Computed values

DFT (r2SCAN) run on La2 Si4 W3 (#14) finished: unscreened plasma energy of free electrons = 2.27 eV, least unscreened plasma energy over polarisations = 1.65 eV, lowest plasmon = 16.44 eV, sunlight absorbed by an opaque piece = 47 %, daylight through a 10 nm film = 24 %, width of hyperbolic range = 0.00 eV